Calculated properties

r²SCAN run on tetragonal perovskite TiSnO3 in P4mm finished: volume of the conventional unit cell = 66.30 Å³, number of atoms in the cell = 5
HSE06 run on Si3As4 in P-43m finished: unit cell volume = 150.4 Å³, number of atoms in the cell = 7
HSE06 run on RbScPo2 in R-3m finished: volume of the unit cell (hexagonal axes, 12 atoms) = 441.7 Å³
MACE-MPA-0 (machine-learned potential) run on CsBiNb2O7 in P4/mmm finished: volume of the conventional unit cell (Z = 1) = 179.5 Å³, volume per atom = 16.32 Å³
MACE-MPA-0 (machine-learned potential) run on PbZrSe3 in Pm-3m finished: conventional cell volume = 142.4 Å³, number of atoms in the cell = 5, volume per atom = 28.49 Å³
PBEsol run on Cd2STe in P-4m2 finished: cell volume V = 117.3 Å³, number of formula units Z = 1
r²SCAN run on Co2NiSi3P6 in C2 finished: volume of the unit cell = 397.1 Å³, number of formula units Z = 2
r2SCAN+rVV10 run on RbAgSc2Se4 in Cmcm finished: volume of the conventional unit cell (Z = 4) = 790.4 Å³